DFT results

- hexagonal PtSb (10$\bar{1}$0)/cubic BaZrO$_3$ (100) junction: r2SCAN+rVV10 shortest interfacial contact distance 2.12 Å, interface dipole Δ 2.95 eV
- C26H28CoN4O12 (P-1): DFT-HSE06 calculated E$_g$^dir 3.66 eV
- Cs2KCuF6 (Fm-3m): WC largest atomic spin magnetic moment 1.043 μ_B
- VRhPt$_6$ (P4/mmm, No. 123): DFT-r2SCAN E$_f$ -0.28 eV atom⁻¹
- hexagonal YCu$_5$ (0001)/α-CaF$_2$ (111) junction: r2SCAN+rVV10 shortest interfacial contact distance 2.11 Å, interface dipole Δ 0.47 eV
- Zr$_5$Al$_2$C$_3$ (R$\bar{3}$m, No. 166): DFT (LDA) E$_f$ -0.78 eV atom⁻¹
- Mg$_2$MnSc$_3$S$_8$ (C2/m, No. 12): r2SCAN shifted to the HSE06 gap calculated energy difference ΔE (absorption onset minus band gap) 0.20 eV, E$_{onset}$ (direct absorption, α = 10/μm) 1.19 eV, direct absorption coefficient at 589 nm 8.2 per μm, theoretical maximum power conversion efficiency of a 0.5 μm thick solar cell from direct absorption 23.3 %
- CsMgI$_3$ (cesium magnesium triiodide) (P6$_3$/mmc, No. 194): DFT-HSE06 calculated E$_g$^dir 4.18 eV, calculated electronic band gap E$_g$ with SOC included 3.94 eV, calculated direct gap E$_g$,dir with spin-orbit coupling included 3.97 eV [lab value: band gap 4.8 eV (CsNiCl3 type, approximate value)]